DFT results

Rb$_{2}$Ce(BO$_{3}$)$_{2}$ [R-3m] | r²SCAN | unit cell volume (hexagonal axes, Z = 3): 497.0 Å³
YFeNi$_{4}$Se$_{8}$ [F-43m] | MACE-MPA-0 (machine-learned potential) | unit cell volume: 1164 Å³ | number of atoms in the cell: 56 | volume per atom: 20.78 Å³
W2CuAl5 [P-4m2] | r²SCAN | unit cell volume: 115.3 Å³ | number of atoms in the cell: 8 | volume per atom: 14.41 Å³
C$_{10}$H$_{8}$CuN$_{2}$O$_{6}$PV [P-1] | r²SCAN+rVV10 | unit cell volume (Z = 2): 604.9 Å³